DFT results

Task: estimate the r2SCAN meta-GGA result for Au (No. 225).
Answer: density of states within about 0.2 eV of the Fermi level 0.271 states/eV per atom, mean Fermi velocity 14.21 10⁵ m/s, Drude plasma energy (mean over directions) 9.142 eV and resistivity times mean free path, ρλ (mean over directions) 8.511 10⁻¹⁶ Ω m²
In the lab, it shows a plasma energy of 9 eV.

Q: What does DFT (PBEsol) give for CsCl-type ScCd?
A: The density of states within about 0.2 eV of the Fermi level is 1.053 states/eV per atom, the mean Fermi velocity is 3.315 10⁵ m/s, the shear modulus (Hill average) is 36.10 GPa, the Young's modulus (Hill average) is 93.50 GPa, the elastic constant C11 is 96.41 GPa and the elastic constant C12 is 65.77 GPa.

Q: What does DFT (PBE) give for LaGe$_2$ (lanthanum germanide) (No. 139)?
A: The density of states within about 0.2 eV of the Fermi level is 0.453 states/eV per atom and the mean Fermi velocity is 6.634 10⁵ m/s.

Q: What does optB88-vdW give for L12 LuPt3 (Pm-3m)?
A: The density of states within about 0.2 eV of the Fermi level is 0.729 states/eV per atom and the mean Fermi velocity is 3.850 10⁵ m/s.

Q: What does r2SCAN meta-GGA give for gamma-TiAl?
A: The density of states within about 0.2 eV of the Fermi level is 0.774 states/eV per atom and the mean Fermi velocity is 4.170 10⁵ m/s.

Q: What does WC give for intermetallic Ru$_2$PtNi (No. 187) (remark: doubtful: the average over energy may be far from the value at the Fermi level itself, and can even change the other way)?
A: The density of states within about 0.2 eV of the Fermi level is 1.236 states/eV per atom.

Q: What does DFT (PBEsol) give for Ag3Rh (P-6m2) (on the lattice of Ru3Rh)?
A: The density of states within about 0.2 eV of the Fermi level is 0.675 states/eV per atom and the mean Fermi velocity is 4.644 10⁵ m/s.

Q: What does DFT (PBEsol) give for intermetallic ZrIn (No. 129)?
A: The density of states within about 0.2 eV of the Fermi level is 1.248 states/eV per atom, the mean Fermi velocity is 3.182 10⁵ m/s, the Drude plasma energy (mean over directions) is 4.716 eV, the Drude plasma energy (in the basal plane) is 5.061 eV, the Drude plasma energy (along c) is 3.934 eV and the resistivity times mean free path, ρλ (mean over directions) is 9.036 10⁻¹⁶ Ω m².

Task: estimate the DFT (PBEsol) result for VMoN$_2$ (vanadium molybdenum nitride) (No. 44).
Answer: density of states within about 0.2 eV of the Fermi level 0.464 states/eV per atom, mean Fermi velocity 4.105 10⁵ m/s, shear modulus (Hill average) 245.2 GPa, Young's modulus (Hill average) 603.0 GPa, Drude plasma energy (mean over directions) 4.991 eV and resistivity times mean free path, ρλ (mean over directions) 8.734 10⁻¹⁶ Ω m²

Task: estimate the r2SCAN meta-GGA result for rutile RhO$_2$.
Answer: density of states within about 0.2 eV of the Fermi level 0.604 states/eV per atom, Drude plasma energy (mean over directions) 3.665 eV, Drude plasma energy (in the basal plane) 3.854 eV, Drude plasma energy (along c) 3.256 eV, resistivity times mean free path, ρλ (mean over directions) 11.26 10⁻¹⁶ Ω m² and resistivity times mean free path, ρλ (in the basal plane) 10.70 10⁻¹⁶ Ω m²

Q: What does PW91 give for TaSi$_3$C$_4$ (No. 156)?
A: The density of states within about 0.2 eV of the Fermi level is 0.297 states/eV per atom.

Q: What does DFT (PBEsol) give for Li3Ga2 (R-3m) (+5.4% shear strain between [0001] and [11-20])?
A: The density of states within about 0.2 eV of the Fermi level is 0.183 states/eV per atom, the Drude plasma energy (mean over directions) is 5.654 eV, the resistivity times mean free path, ρλ (mean over directions) is 15.18 10⁻¹⁶ Ω m², the energy relative to the unstrained cell is 3.775 meV/atom and the shear stress is 1.608 GPa.

Task: estimate the DFT-LDA result for Be (P63/mmc).
Answer: density of states within about 0.2 eV of the Fermi level 0.059 states/eV per atom, Drude plasma energy (mean over directions) 5.597 eV, Drude plasma energy (in the basal plane) 5.992 eV, Drude plasma energy (along c) 4.709 eV, resistivity times mean free path, ρλ (mean over directions) 19.65 10⁻¹⁶ Ω m² and resistivity times mean free path, ρλ (in the basal plane) 17.61 10⁻¹⁶ Ω m²

Task: estimate the DFT (PBEsol) result for VAs (P63/mmc).
Answer: density of states within about 0.2 eV of the Fermi level 0.662 states/eV per atom, mean Fermi velocity 2.184 10⁵ m/s, shear modulus (Hill average) 89.90 GPa, Young's modulus (Hill average) 226.9 GPa, elastic constant C11 202.7 GPa and elastic constant C12 96.41 GPa

Task: estimate the r2SCAN meta-GGA result for CsCl-type RuAl (-1.5% equibiaxial strain in (111)).
Answer: density of states within about 0.2 eV of the Fermi level 0.735 states/eV per atom, mean Fermi velocity 5.912 10⁵ m/s, Drude plasma energy (mean over directions) 8.181 eV, Drude plasma energy (in the basal plane) 8.250 eV, Drude plasma energy (along c) 8.040 eV and resistivity times mean free path, ρλ (mean over directions) 5.485 10⁻¹⁶ Ω m²

Q: What does DFT (PBEsol) give for antiperovskite Sc$_3$BIn (No. 221)?
A: The density of states within about 0.2 eV of the Fermi level is 1.092 states/eV per atom, the shear modulus (Hill average) is 57.07 GPa, the Young's modulus (Hill average) is 139.1 GPa, the elastic constant C11 is 168.3 GPa, the elastic constant C12 is 39.61 GPa and the elastic constant C44 is 52.69 GPa.

Task: estimate the r2SCAN meta-GGA result for intermetallic Ni$_3$CuIn$_2$ (No. 187).
Answer: density of states within about 0.2 eV of the Fermi level 0.462 states/eV per atom, Drude plasma energy (mean over directions) 4.209 eV, Drude plasma energy (in the basal plane) 3.690 eV, Drude plasma energy (along c) 5.090 eV, resistivity times mean free path, ρλ (mean over directions) 14.21 10⁻¹⁶ Ω m² and resistivity times mean free path, ρλ (in the basal plane) 17.12 10⁻¹⁶ Ω m²

Q: What does DFT (PBEsol) give for intermetallic CaCd (No. 221) (at the lattice parameters of SrCd)?
A: The density of states within about 0.2 eV of the Fermi level is 0.765 states/eV per atom, the mean Fermi velocity is 6.421 10⁵ m/s, the shear modulus (Hill average) is 14.61 GPa, the Young's modulus (Hill average) is 33.80 GPa, the elastic constant C11 is 29.69 GPa and the elastic constant C12 is 9.74 GPa.

Q: What does WC+SOC give for an intermetallic Cu$_3$Ga(0001) slab (No. 194) (6.4 Å thick layer)?
A: The density of states within about 0.2 eV of the Fermi level is 0.436 states/eV per atom.

Task: estimate the r2SCAN meta-GGA result for intermetallic NiCuGa (No. 156).
Answer: density of states within about 0.2 eV of the Fermi level 0.530 states/eV per atom, mean Fermi velocity 5.034 10⁵ m/s, shear modulus (Hill average) 45.15 GPa, Young's modulus (Hill average) 122.9 GPa, elastic constant C11 196.8 GPa and elastic constant C12 119.3 GPa

Q: What does r2SCAN meta-GGA give for ordered Hf$_{0.75}$Zr$_{0.25}$N (No. 187) (remark: doubtful)?
A: The density of states within about 0.2 eV of the Fermi level is 0.263 states/eV per atom.

Q: What does DFT (PBE) give for NbTaW2 (P4/mmm)?
A: The density of states within about 0.2 eV of the Fermi level is 0.646 states/eV per atom and the mean Fermi velocity is 7.052 10⁵ m/s.

Task: estimate the DFT (PBEsol) result for intermetallic YPdAl (No. 189) (at the lattice parameters of YNiAl).
Answer: density of states within about 0.2 eV of the Fermi level 0.649 states/eV per atom

Task: estimate the DFT (PBEsol) result for face-centered cubic Tc.
Answer: density of states within about 0.2 eV of the Fermi level 1.070 states/eV per atom, mean Fermi velocity 7.057 10⁵ m/s, shear modulus (Hill average) 160.1 GPa, Young's modulus (Hill average) 413.4 GPa, elastic constant C11 483.9 GPa and elastic constant C12 253.5 GPa
As measured, Tc (hcp, P63/mmc) has a shear modulus of 123 GPa (polycrystal, 298 K) and a Young's modulus of 322 GPa.